Simulation summary

1. KCuH2 [I-42d, no. 122]: r²SCAN unit cell volume (Z = 4) 213.4 Å³
2. nickel oxide (NiO) [Cmcm, no. 63]: MACE-MPA-0 (machine-learned potential) cell volume V 75.46 Å³, number of atoms in the cell 8
3. Ta4MoCr [P4/mmm, no. 123]: r²SCAN+rVV10 volume of the conventional unit cell (6 atoms) 98.00 Å³
4. CsLiZnF4 [P4/mmm, no. 123]: PBE+D3 unit-cell volume (Z = 1) 115.0 Å³
5. LiRhSc2 [Fm-3m]: SevenNet-0 (machine-learned potential) conventional cell volume 284.4 Å³, number of atoms in the cell 16
6. Bi3SbSeTe5 [Cm, no. 8]: LDA cell volume 621.1 Å³, number of atoms in the cell 20, volume per atom 31.06 Å³
7. Li4ZnN2 [C2/m]: PET-OMat-S (machine-learned potential) unit-cell volume (14 atoms) 146.7 Å³
8. Ni7Ag [Fm-3m, no. 225]: HSE06 (remark: doubtful) cell volume 391.5 Å³, number of atoms in the cell 32, volume per atom 12.23 Å³
9. praseodymium trihydride (PrH3) [Pnnm, no. 58]: r²SCAN volume of the unit cell 419.6 Å³, number of atoms in the cell 40
10. BaZnSbTe4 [P2/c, no. 13]: r²SCAN unit-cell volume 1050 Å³, number of formula units Z 4
11. Ba3Cu4As4 [C2/m]: r²SCAN volume of the unit cell 530.6 Å³, number of formula units Z 2
12. Li4NbO5 [P-1, no. 2]: HSE06 volume of the unit cell (20 atoms) 187.4 Å³
13. Sn6GeC9 [R3m]: RPBE conventional cell volume (hexagonal axes) 762.5 Å³, number of formula units Z 3
14. HfMoZrCN2 [Cmcm, no. 63]: r²SCAN unit cell volume (24 atoms) 277.0 Å³
15. AlNbO3 [P6_3/mmc, no. 194]: r²SCAN unit cell volume (Z = 4) 204.4 Å³, volume per atom 10.22 Å³
16. Mg2HgZnSeS3 [Cm]: PET-OMat-S (machine-learned potential) unit-cell volume 385.3 Å³, number of formula units Z 2
17. YSc2N3 [Immm]: MACE-MPA-0 (machine-learned potential) unit cell volume (Z = 2) 152.4 Å³
18. Zn3Be2O5 [Pna2_1, no. 33]: r²SCAN unit cell volume (Z = 4) 379.6 Å³
19. AuScSe2 [I41/amd]: PET-MAD-S 1.6 (machine-learned potential) unit cell volume (16 atoms) 358.8 Å³, volume per atom 22.43 Å³
20. LuBiMoO6 [Pca2_1, no. 29]: PBEsol unit cell volume 473.8 Å³, number of atoms in the cell 36, volume per atom 13.16 Å³
21. Sc4Mg3Cu [P4/mmm, no. 123]: LDA volume of the unit cell (8 atoms) 163.1 Å³
22. Li3BiS4 [I-42m, no. 121]: PET-MAD-S 1.6 (machine-learned potential) conventional cell volume 360.3 Å³, number of formula units Z 2, volume per atom 22.52 Å³
23. Ni8Rh15TiO32 [Cm, no. 8]: r²SCAN+U cell volume V (Z = 2) 1231 Å³
24. molybdenum (Mo): PBE volume of the conventional unit cell 31.64 Å³, number of atoms in the cell 2